DFT results

When Na2HAt [P4/nmm] is calculated with r2SCAN, the mean Bader charge (Na) is 0.85 e, the mean Bader charge (H) is -0.82 e and the mean Bader charge (At) is -0.88 e.

We ran r2SCAN on KSr(CO3)F [P-6m2] and found that its mean Bader charge (K) is 0.90 e, its mean Bader charge (Sr) is 1.67 e, its mean Bader charge (C) is 2.32 e, its mean Bader charge (O) is -1.34 e and its mean Bader charge (F) is -0.86 e.

We ran r2SCAN on Sr3AgF7 [Cmcm] and found that its mean Bader charge (Ag) is 0.74 e, its mean Bader charge (Sr) is 1.72 e and its mean Bader charge (F) is -0.84 e.

We ran r2SCAN on Ba3P6O6N8 [P-3] and found that its mean Bader charge (Ba) is 1.67 e, its mean Bader charge (P) is 3.69 e, its mean Bader charge (O) is -1.58 e and its mean Bader charge (N) is -2.21 e.

We ran r2SCAN on V2Cr3Si3 [Ibam] and found that its mean Bader charge (V) is 0.82 e, its mean Bader charge (Cr) is 0.47 e and its mean Bader charge (Si) is -1.02 e.

When Rb2TlMoBr6 [Pmmn] is calculated with r2SCAN+U+rVV10, the mean Bader charge (Rb) is 0.88 e, the mean Bader charge (Tl) is 0.71 e, the mean Bader charge (Mo) is 1.53 e and the mean Bader charge (Br) is -0.67 e.

When C11H14N4O7 [P-1] is calculated with r2SCAN+rVV10, the mean Bader charge (C) is 0.23 e, the mean Bader charge (H) is 0.13 e, the mean Bader charge (O) is -0.60 e and the mean Bader charge (N) is -0.02 e.

We ran r2SCAN on Mg3ZnIn3 [Cmmm] and found that its mean Bader charge (Mg) is 1.48 e, its mean Bader charge (Zn) is -1.41 e and its mean Bader charge (In) is -1.01 e.